Task: estimate the r²SCAN result for RbNa$_2$Np$_2$O$_7$ (I4/mmm).
Answer: magnetic moment per atom 0.08 μ_B/atom

Task: estimate the r2SCAN+rVV10 result for As1 Rb1 S2 (C2/c).
Answer: magnetic moment per atom 0.00 μ_B/atom

Q: What does r²SCAN give for ordered Sn$_3$Sb$_{0.5}$As$_{3.5}$ (R$\bar{3}$)?
A: The magnetic moment per atom is 0.00 μ_B/atom.

Q: What does r²SCAN give for WMo8 (I4/mmm)?
A: The magnetic moment per atom is 0.00 μ_B/atom.

Task: estimate the r2SCAN+U result for AlCrWO$_6$ (P$\bar{3}$1c).
Answer: magnetic moment per atom 0.00 μ_B/atom

Task: estimate the r²SCAN result for Zr4FeSi (P4/mcc).
Answer: magnetic moment per atom 0.14 μ_B/atom

Task: estimate the PBE0 result for Cs$_3$RbPb$_5$Po(CO$_3$)$_4$F$_4$ (R3m).
Answer: magnetic moment per atom 0.00 μ_B/atom

Q: What does r²SCAN give for Sr2GeO4 (I4/mmm)?
A: The magnetic moment per atom is 0.00 μ_B/atom.

Q: What does r2SCAN0 give for neodymium orthoferrite (Pnma) (remark: in its own antiferromagnetic order; 4f moments left out)?
A: The magnetic moment per atom is 0.00 μ_B/atom.

Q: What does PBEsol give for SrCo$_2$P$_2$ (I4/mmm) (remark: the magnetic order is undecided)?
A: The magnetic moment per atom is 0.00 μ_B/atom.

Q: What does r²SCAN give for Cr$_2$CoGa (P2/m)?
A: The magnetic moment per atom is 0.00 μ_B/atom.

Q: What does r2SCAN+rVV10 give for Ni2WMoSe4Cl4 (P-6m2) (remark: the magnetic order is undecided)?
A: The magnetic moment per atom is 0.33 μ_B/atom.